Calculated properties

MACE-MPA-0 (machine-learned potential) run on strontium aluminum niobate (I4/m), chlorine-on-oxygen substitution (Cl_O) (site 1 of 2), substituted fraction x = 1/24 finished: substitution energy = 3.6 eV
DFT (PBEsol) run on Ag2SiTe3 (Cm), Hg substituting for Ag, 1 in 12 (remark: doubtful) finished: substitution energy = 0.4 eV
SCAN+rVV10 run on Bi3SbS2Te4 (Pm), germanium-on-antimony substitution (Ge_Sb), substituted fraction x = 1/4 (remark: doubtful: it includes the strain energy of another functional's geometry) finished: substitution energy = 0.3 eV
PET-OMat-S (machine-learned potential) run on Mg4Sc5Au (P4/mmm), Al substituting for Mg (8-fold site), 1 in 16 finished: substitution energy = -1.0 eV
r2SCAN+rVV10 run on NiBiTe (Pmn21), aluminum-on-nickel substitution (Al_Ni), substituted fraction x = 1/8 finished: substitution energy = 0.3 eV
PET-MAD-S 1.6 (machine-learned potential) run on WSi4C5 (R3m), tin-on-silicon substitution (Sn_Si) (site 4 of 4), substituted fraction x = 1/16 (remark: doubtful: the cells may differ in a second way, such as a distortion that only some of them made, so their differences needn't come from the stated change) finished: substitution energy = 3.3 eV
r2SCAN meta-GGA run on Sc2In3AlN6 (Pmm2), phosphorus-on-nitrogen substitution (P_N) (site 4 of 6), substituted fraction x = 1/12 finished: substitution energy = 2.8 eV
WC run on Cs2TaBr2I4 (C2/m), potassium-on-cesium substitution (K_Cs), substituted fraction x = 1/8 (remark: doubtful: it includes the strain energy of another functional's geometry) finished: substitution energy = 0.6 eV